Computed values

Crystal & Symmetry & Theory & Result \\
\hline
GeO$_6$SnZn$_2$ & R3 & rigid-ion Morse (force field) & unit cell volume (hexagonal axes) 313.4 Å³; number of atoms in the cell 30 \\
AgBO$_4$Sn & I$\bar{4}$ & r²SCAN & unit cell volume 186.9 Å³; number of formula units Z 2 \\
rock-salt HfN & Fm-3m & GGA-PBE & unit cell volume (8 atoms) 93.80 Å³ \\
Zr2TiS2Se4 & C2/m & r²SCAN+D3(BJ) & unit cell volume (Z = 2) 422.2 Å³ \\